First-principles data

Within r²SCAN, NiAs-type magnesium selenide [P63/mmc] is found to have a unit cell volume of 81.82 Å³, a number of formula units Z of 2 and a volume per atom of 20.45 Å³.

Th2Pd2Sn [P4/mbm] was studied in LDA, where its cell volume V (10 atoms) equals 226.8 Å³.

Within PBEsol, MoIn2SbO8 [Cmmm] (remark: not the ground state) is found to have a unit cell volume (Z = 2) of 293.1 Å³.

Within r²SCAN+rVV10, BaSr3Pt [Cmc21] is found to have a unit-cell volume of 933.8 Å³ and a number of atoms in the cell of 20.

zinc hexafluorotitanate (ZnTiF6) [Fm-3m] was studied in vdW-DF2, where its unit-cell volume equals 500.1 Å³ and its number of atoms in the cell equals 32.

tin telluride (SnTe) [Pnma] was studied in r²SCAN+rVV10, where its volume of the conventional unit cell equals 257.7 Å³ and its number of atoms in the cell equals 8.

Tl4ErY3S8 [R-3m] was studied in r²SCAN+rVV10, where its volume of the conventional unit cell (hexagonal axes) equals 1229 Å³, its number of atoms in the cell equals 48 and its volume per atom equals 25.60 Å³.

Within PET-OMat-S+D3(BJ) (machine-learned potential), Mg3ZnSe3Te [P1] is found to have a cell volume of 426.1 Å³ and a number of formula units Z of 2.

Within vdW-DF3-opt2, cuprous oxide (Cu2O) [P43212] is found to have a unit cell volume (12 atoms) of 151.2 Å³.

Within PET-OMAD-S (machine-learned potential), In2AsBi [P-4m2] is found to have a volume of the unit cell (4 atoms) of 102.7 Å³.

In4Al3N6Sb [R3m] was studied in PBEsol, where its cell volume V (hexagonal axes, Z = 3) equals 644.0 Å³.

Within PBEsol, Pd3Ni13 [P-6m2] is found to have a conventional cell volume of 180.1 Å³ and a number of atoms in the cell of 16.

LiLaBi3 [Pbcm] was studied in r²SCAN+rVV10, where its unit cell volume (Z = 4) equals 583.4 Å³.

Within PBE, CuAu-ordered InGaSb2 is found to have a volume of the conventional unit cell of 134.9 Å³ and a number of formula units Z of 1.

YRu2Zn3 [P6/mmm] was studied in vdW-DF-cx, where its volume of the unit cell (6 atoms) equals 97.10 Å³ and its volume per atom equals 16.18 Å³.

Cu2BeTiTe4 [P-42m] was studied in HSEsol, where its unit-cell volume equals 199.9 Å³ and its number of formula units Z equals 1.

Within PET-OMat-S (machine-learned potential), BiIn2GaS6 [P21/m] is found to have a unit cell volume of 490.2 Å³ and a number of formula units Z of 2.

HfZrMoIr [F-43m] was studied in r²SCAN-L, where its unit-cell volume (16 atoms) equals 285.2 Å³.

PtIBr [P3m1] was studied in r²SCAN+D4, where its cell volume (9 atoms) equals 283.8 Å³.

KAg2F6 [P4/m] was studied in r²SCAN, where its volume of the unit cell equals 302.8 Å³ and its number of formula units Z equals 2.

WRu2Ni [P4/mmm] was studied in r²SCAN+rVV10, where its volume of the conventional unit cell (4 atoms) equals 52.78 Å³.

Within HSE06, ordered Mg0.25Cd0.75S0.75Se0.25 [Cm] is found to have a cell volume V (16 atoms) of 409.8 Å³.

Within HSEsol+SOC, Ti3NbC2 [R-3m] is found to have a conventional cell volume (hexagonal axes, Z = 6) of 467.7 Å³ and a volume per atom of 12.99 Å³.

Within PET-OMat-S (machine-learned potential), AsNiO3 [Pnma] (remark: not the ground state) is found to have a unit cell volume (Z = 4) of 219.8 Å³.

MoPt2Au [P4/mmm] was studied in HSE12s, where its volume of the unit cell (4 atoms) equals 62.37 Å³.

fcc aluminum was studied in PBE, where its unit-cell volume equals 65.65 Å³ and its number of atoms in the cell equals 4.

Within PBE, ScBN2 [P3m1] is found to have a volume of the unit cell of 41.12 Å³, a number of formula units Z of 1 and a volume per atom of 10.28 Å³.

Within r²SCAN+rVV10, Cs3HIF [P21/m] is found to have a volume of the unit cell (12 atoms) of 451.0 Å³.

Ca3GdNP2 [Immm] was studied in r²SCAN, where its volume of the conventional unit cell equals 316.2 Å³ and its number of formula units Z equals 2.

ordered Ca0.25Sr0.75S [P4/mmm] was studied in r²SCAN, where its conventional cell volume equals 212.3 Å³ and its number of atoms in the cell equals 8.

Within HSE06, Ta6NbMo5 [Immm] is found to have a unit cell volume (Z = 2) of 401.9 Å³.

MgZn3Ge4As8 [P1] was studied in HSE06, where its unit-cell volume equals 372.7 Å³ and its number of formula units Z equals 1.